Crystal; Space group; Case; Method; Remark; Formation energy with Fermi level in mid gap [eV]
AgHg2GaS4; I-42m; Li on Hg's site, in the growth that favours it most; r²SCAN with HSE06 band edges; -; 0.34
Cu2HgSiTeS3; Cm; Te monovacancy (V_Te), in the growth that favours it most; r²SCAN with HSE06 band edges; -; 0.58
Mg2InPN4; Pmn21; interstitial N, in equilibrium with the phases into which the crystal would decompose; r²SCAN with HSE06 band edges; -; 3.26
CdAlSbTe; R3m; Sb antisite on the Te site (Sb_Te), in the growth that favours it most; r²SCAN+rVV10 with HSE06 band edges; -; 0.22
Mg3ZnSe4; P-43m; interstitial Se, in the growth that favours it most; r²SCAN+rVV10 with HSE06 band edges; -; 1.51
cadmium zinc telluride (Cd3ZnTe4); I-42m; native Te interstitial (Te_i), in the growth that favours it most; r²SCAN+rVV10 with HSE06 band edges; -; 1.78
potassium sodium beryllium oxide (K2Na4Be2O5); P42/mnm; Na antisite on the K site (Na_K), in the growth that favours it most; r²SCAN with HSE06 band edges; Its formation energy is below zero at every Fermi level, so either the crystal takes up this defect in bulk, or a competing phase that would limit it isn't listed; -0.16
chalcopyrite magnesium silicon arsenide; -; Al on the Mg site (Al_Mg), in the growth that favours it most; r²SCAN with HSE06 band edges; further charges may be stable; 0.50
Dy3AgGeS7; P63; Ge monovacancy (V_Ge), in the growth that favours it most; r²SCAN with HSE06 band edges; further charges may be stable; 2.40
MgSb2O4; P42/mbc; Cl on O's site, site 8h at 0.13 0.4 0, in the growth that favours it most; r²SCAN with HSE06 band edges; further charges may be stable; 0.78
LiMg2RuH7; P63/mmc; Ru vacancy, in equilibrium with the phases into which the crystal would decompose; r²SCAN with HSE06 band edges; further charges may be stable; 2.04
rhombohedral aluminium carbide; R-3m; Mg on the Al site (Mg_Al), site 6c at 0 0 0.29, in the growth that favours it most; r²SCAN with HSE06 band edges; -; 0.33